When AlZn₂Ag₅Ca₂ [P4/mbm] is calculated with r2SCAN, the volume of the unit cell is 390.6 Å³ and the number of atoms in the cell is 20. We ran r2SCAN on In₂Pt₂Sr [C2/m] and found that its volume of the unit cell is 239.1 Å³ and its number of formula units Z is 2. When Ni₅B₃ [I4/mcm] is calculated with r2SCAN, the volume of the unit cell is 269.8 Å³ and the number of formula units Z is 4. We ran LDA on GaInSTe [P3m1] and found that its volume of the unit cell is 107.5 Å³ and its number of formula units Z is 1. When Sn₃Co₈Mn₄Si [R3̄m] is calculated with PBEsol, the volume of the unit cell (hexagonal axes) is 591.5 Å³ and the number of formula units Z is 3. When Ca₅Sr₄Ba₄ [I4/m] is calculated with r2SCAN, the volume of the unit cell is 1407 Å³ and the number of formula units Z is 2. We ran r2SCAN on TiHf₂N [P6₃/mmc] and found that its volume of the unit cell is 129.4 Å³ and its number of formula units Z is 2. When CoZr₂Si₂ [C2/m] is calculated with r2SCAN+rVV10, the volume of the unit cell is 315.9 Å³ and the number of formula units Z is 4. We ran r2SCAN on Cr₂Y₂O₇ [Fd3̄m] and found that its volume of the unit cell is 981.2 Å³, its number of atoms in the cell is 88 and its volume per atom is 11.15 Å³. We ran r2SCAN+D3(BJ) on Al₂Ti [I4/mmm] and found that its volume of the unit cell is 94.00 Å³, its number of atoms in the cell is 6 and its volume per atom is 15.67 Å³. When La4Y2O9 [P-3m1] is calculated with r2SCAN, the volume of the unit cell (15 atoms) is 232.2 Å³. When AgAuPt₂ [P2/m] is calculated with PBE, the volume of the unit cell is 66.14 Å³ and the number of formula units Z is 1.